We ran r²SCAN on La2CuGaAl6 in P4mm and found that its lightness (L*) is 82, its a* value is 0.00, its b* is 3 and its chroma C* is 3.